DFT results

Formula  Space group  Case  Functional  Remark  Result
film of Li (100) on LaPb₃ (100)  -  -  r²SCAN+rVV10  -  work of interfacial separation 1.65 J/m²; shortest film–substrate distance 2.87 Å; contact potential difference -1.12 eV
SnIrCoTi  F4̄3m, #216  -  DFT (r2SCAN)  -  mean atomic spin moment of cobalt including its induced spin density 2 Bohr magnetons
AlGa₃N₄  Cm, #8  Ni_Ga defect, site 2a at 0 0 0  r²SCAN with HSE06 band edges  further charges may be stable  (0/-) level relative to the valence band maximum 2.25 eV; (0/-) level's depth below the conduction band minimum 1.48 eV
Pt₂YLa  Amm2, #38  +0.8% biaxial strain in the (001) plane  hybrid DFT (HSE06)  -  theoretical VBM–CBM gap 0.0 eV